## K2Cd(SeO3)2 (space group R-3m, No. 166), Cl(O), optimal growth conditions for forming the defect
r²SCAN with HSE06 band edges results
defect formation energy at the valence band maximum (q = +1): -0.16 eV
defect formation energy at the valence band maximum (q = 0): 2.29 eV
defect formation energy at the valence band maximum (q = -1): 5.75 eV

## BaZnSnS4 (space group Fdd2), La on Ba's site, site 8a at 0 0 0.0, in the growth that favours it most
r²SCAN+rVV10 with HSE06 band edges results
defect formation energy at the valence band maximum (q = +1): -1.26 eV
defect formation energy at the valence band maximum (q = -1): 3.73 eV

## Ag3BiO3 (space group I41, No. 80), F(O), 8b site (0.04, 0.28, 0.65), in equilibrium with the compound's decomposition products
r²SCAN with HSE06 band edges results
remark: further charges may be stable
defect formation energy at the valence band maximum (q = +1): -0.15 eV
defect formation energy at the valence band maximum (q = -1): 3.67 eV
defect formation energy at the valence band maximum (q = -2): 6.36 eV
defect formation energy at the valence band maximum (q = -3): 9.03 eV

## B1 PbSe, Tl(Pb), optimal growth conditions for forming the defect
r²SCAN+rVV10 with HSE06 band edges results
defect formation energy at the valence band maximum (q = 0): 0.20 eV
defect formation energy at the valence band maximum (q = -1): 0.20 eV